Formula	Symmetry	System	Functional	Remark	Result
Ba3PtAg2	P2/m	-	DFT-r2SCAN	-	states at Fermi level with spin-orbit coupling 0.62 per eV per atom
Rb₄Cl₃F	#65	-	r2SCAN+rVV10	-	energy above hull 46 meV/atom; cohesive energy 3.41 eV/atom; density 3.06 g/cm³
non-crystalline aluminum-hafnium-oxygen (25 at.% Al, 12.5 at.% Hf and 62.5 at.% O)	-	Rh_{Al} center	DFT-HSE06	this method missed its lab check; a learned potential made the glass	standard deviation over sites of the vertical level above valence band (charge +1 to 0) 0.38 eV; standard deviation over sites of the vertical level above valence band (charge 0 to +1) 0.21 eV; standard deviation over sites of the vertical level above valence band (charge 0 to -1) 0.47 eV; standard deviation over sites of the vertical level above valence band (charge -1 to 0) 0.35 eV; standard deviation over sites of the vertical level above valence band (charge -1 to -2) 0.35 eV; standard deviation over sites of the vertical level above valence band (charge -2 to -1) 0.72 eV
TiCu₂Al	#123	-	DFT-PBEsol	-	magnetic moment 0.15 μB/atom
TiHg2Cd	P4/mmm	-	DFT-r2SCAN	-	mean Bader basin volume (Ti) 12.9 Å³; mean Bader basin volume (Hg) 24.2 Å³; mean Bader basin volume (Cd) 19.2 Å³
Rb₄CuSi₂O₇	#2	-	DFT-r2SCAN	-	magnetic moment 0.00 μB/atom
LiZn₂AlTe₄	#121	-	DFT-HSE06	-	calculated band gap 2.62 eV
Mo(110) on TiO2(101) (anatase structure)	-	-	r2SCAN+rVV10	-	spacing 1.70 Å
TiMoGa6	P4/mmm	-	DFT-r2SCAN	-	electrons per atom (filled shells, Ti 3d) 3.2; band centre from the Fermi level (filled shells, Ti 3d) -1.90 eV; electrons per atom (filled shells, Mo 4d) 5.5; band centre from the Fermi level (filled shells, Mo 4d) -2.78 eV; electrons per atom (filled shells, Ga 4s) 1.0; band centre from the Fermi level (filled shells, Ga 4s) -7.10 eV
AgMg2InTe4	I-42m	Mg on In's site	r2SCAN+rVV10 with HSE06 band edges	-	transition level above valence band (0/-1) 0.15 eV; transition level below conduction band (0/-1) 1.91 eV
Ag2Zn3F8	C2/m	-	DFT-r2SCAN	without LO-TO splitting	highest zone-center phonon 442 cm-1
Bi₄Sb₂S₃	#164	biaxially strained by +2.25% in the (0001) plane	DFT (LDA)	-	lowest optical phonon at the zone centre (negative if imaginary) -65.51 cm⁻¹
weberite-type Ag₂Te₂O₇	-	free carriers (electrons)	HSE06 + SOC	-	Seebeck coefficient at 300 K (doping 1e+18 per cm³) -408 μV/K; Seebeck coefficient at 300 K (doping 1e+19 per cm³) -215 μV/K; Seebeck coefficient at 300 K (doping 1e+20 per cm³) -69 μV/K
LaNCl₃	#2	-	r2SCAN+rVV10	-	energy above hull 105 meV/atom; cohesive energy 4.79 eV/atom; density 2.97 g/cm³
Pd₄Sb	#65	-	DFT-r2SCAN	-	electrons per atom (filled shells, Pd 4d) 9.4; band centre from the Fermi level (filled shells, Pd 4d) -2.74 eV; electrons per atom (filled shells, Sb 5s) 1.5; band centre from the Fermi level (filled shells, Sb 5s) -10.35 eV; electrons per atom (filled shells, Sb 5p) 3.1; band centre from the Fermi level (filled shells, Sb 5p) -4.48 eV
ThFe4Sb12	Im-3	-	DFT-r2SCAN	-	density 8.43 g/cm³; energy above competing phases 66 meV/atom; cohesive energy 3.34 eV/atom
Rb₂CuCl₇	#139	-	DFT-r2SCAN	-	r2SCAN gap without the coupling 0.94 eV
Ta₃Zn₂N	#213	-	DFT-r2SCAN	-	interband ε2 (0.5 eV) 59; interband ε2 (0.75 eV) 38; interband ε2 (1 eV) 31; interband ε2 (1.25 eV) 31; interband ε2 (1.5 eV) 30; interband ε2 (2 eV) 26
IrZnGe₂	#63	-	DFT-r2SCAN	-	electrons per atom (filled shells, Ir 5d) 8.2; band centre from the Fermi level (filled shells, Ir 5d) -3.51 eV; electrons per atom (filled shells, Zn 3d) 10; band centre from the Fermi level (filled shells, Zn 3d) -7.51 eV; electrons per atom (filled shells, Ge 4s) 1.5; band centre from the Fermi level (filled shells, Ge 4s) -9.14 eV
α-sodium monouranate	-	-	DFT-r2SCAN	-	nearest neighbours (U–O) 1.92 Å; nearest neighbours (Na–O) 2.34 Å
PrHBr₂	#160	-	DFT-HSE06	4f levels left out	calculated least direct gap 4.62 eV
orthorhombic OsB2	Pmmn	-	DFT-r2SCAN	-	magnetic moment 0.00 μB/atom
Ni₅SiSe₂	#139	-	r2SCAN+rVV10	-	formation energy -0.42 eV/atom
Ni₄Al₃Ge	#146	-	DFT-r2SCAN	-	unscreened plasma energy of free electrons 4.08 eV; least unscreened plasma energy over polarisations 4.02 eV; lowest plasmon 19.41 eV; sunlight absorbed by an opaque piece 47 %; daylight through a 10 nm film 22 %; width of hyperbolic range 0.00 eV
Zn₁₇Al₂	#166	-	DFT-r2SCAN	-	absorption of a small sphere in water (400 to 700 nm) 5.2 μm²/μm³; absorption of a small sphere in water (700 to 1350 nm) 1.5 μm²/μm³
HfTiMoC₃	#166	-	DFT-r2SCAN	-	shear modulus 178 GPa; Young's modulus 442 GPa
KNb3O8	Cmcm	-	r2SCAN+D3	-	formation energy -2.85 eV/atom
(100) VCo₄Ga₃ surface	#139	-	DFT-r2SCAN	-	work function 4.74 eV
Ca2P	I4/mmm	-	r2SCAN+rVV10	-	states at the Fermi level 0.25 per eV per atom
Ca2CuO3	Immm	-	DFT-r2SCAN	-	distance to the next valence band of its spin 1.05 eV
Fm-3m Al(111) on Pm-3m TiTc(111)	-	-	r2SCAN+rVV10	-	work of separation 4.67 J/m²; shortest distance across 2.40 Å; contact potential -0.07 eV
Ag2SnF6	P42/mnm	holes	r2SCAN + SOC	The undoped crystal's own electrons and holes change the coefficient by 10 μV/K or more up to 10¹⁸ per cm³ at 900 K, and the second set's often at heavier doping and lower temperature too. Those values hang on the gap, and on giving electrons and holes the same relaxation time. r2SCAN usually makes a gap too narrow. HSE06 gives these bands a gap of 3.17 eV; The holes are so heavy that they may hop rather than move in bands, which the calculation assumes	Seebeck coefficient at 300 K (doping 1e+18 per cm³) 798 μV/K; Seebeck coefficient at 300 K (doping 1e+19 per cm³) 599 μV/K; Seebeck coefficient at 300 K (doping 1e+20 per cm³) 401 μV/K; Seebeck coefficient at 300 K (doping 1e+21 per cm³) 201 μV/K